First-principles data

compound, space group, theory, result
Mg4Ag3, "I4/mmm, no. 139", r²SCAN, unit-cell volume 259.2 Å³; number of formula units Z 2; volume per atom 18.52 Å³
TiNb5N3, Cm, vdW-DF3-opt2, conventional cell volume 236.7 Å³; number of atoms in the cell 18
In, I4/mmm, PBEsol, volume of the unit cell 50.51 Å³; number of atoms in the cell 2
Cs2Sr2(CO3)3, "I213, no. 199", r²SCAN, unit cell volume (64 atoms) 1018 Å³